{"compound": "F4MnPd", "space_group": "R-3", "method": "r2SCAN+U+rVV10", "magnetic moment per formula unit [μB]": 0.00}
{"compound": "CaZrO3", "space_group": "R3c", "method": "r²SCAN", "total magnetic moment [μB/formula unit]": 0.00}
{"compound": "La2YCo2", "space_group": "C2/c", "method": "r²SCAN", "total spin moment [μB/formula unit]": 0.00}
{"compound": "B2Ba2MgO6", "space_group": "R-3m", "method": "r²SCAN", "net magnetic moment [μB per formula unit]": 0.00}
{"compound": "AmCeO6Ra2", "space_group": "Fm-3m", "method": "r²SCAN", "net magnetic moment [μB per formula unit]": 0.00}
{"compound": "BiUVO6", "space_group": "P-31c", "method": "r2SCAN+U", "net magnetic moment [μB per formula unit]": 0.00}
{"compound": "Ba4TiN4", "space_group": "P-1", "method": "r²SCAN", "magnetic moment [μB per formula unit]": 0.00}
{"compound": "α-zinc metaphosphate", "method": "HSE06", "total magnetic moment [μB per formula unit]": 0.00}
{"compound": "Be2C2Mo", "space_group": "P63/mmc", "method": "r²SCAN", "total magnetic moment [μB/formula unit]": 0.00}
{"compound": "Ti2NiCu", "space_group": "P21/m", "method": "GGA-PBE", "total magnetic moment per formula unit [μB]": 0.00}
{"compound": "Bi4Mo12RbW30", "space_group": "Fmmm", "method": "r²SCAN", "total magnetic moment [μB/formula unit]": 0.00}
{"compound": "BaGaIr", "space_group": "P4/nmm", "method": "r²SCAN", "total magnetic moment [μB per formula unit]": 0.00}